With r2SCAN with HSE06 band edges, we obtain for a N substitutional on O in tetragonal O4 Sn2 Ti1 in P4<sub>2</sub>/mbc (8h position, fractional coordinates 0.1, 0.62, 0) (remark: further charges may be stable) a N<sub>unpaired</sub> (q = 0) of 1 and a N<sub>unpaired</sub> (q = -1) of 0.00.
Calculations on rhombohedral Sn5 Te6 in R-3m with SCAN yield an electronic DOS in a window of about ±0.4 eV centered on the Fermi energy of 0.430 states/eV per atom.
With r²SCAN, we obtain for PbFCl-type NdSF (for T = 300 K) a force from third-order IFCs as % of that from second-order IFCs at classical thermal displacements of 15, a four-phonon percentage of the total scattering rate of heat-carrying phonons of 5 and a percentage of κ<sub>lat</sub> carried by phonon coherences of 3.
Calculations on Sr2MgPt2Sn3 in Cm with r²SCAN (remark: metallic, and in good metals electrons carry most of the heat) yield a bulk modulus divided by modulus of rigidity of 1.75, a longitudinal elastic wave velocity (v<sub>l</sub>) of 3.59 km/s, a transverse sound velocity of 2.05 km/s, an average elastic wave velocity v<sub>m</sub> of 2.27 km/s, a Debye temperature θ<sub>D</sub> of 233 K and a minimum lattice thermal conductivity of 0.51 W m-1 K-1.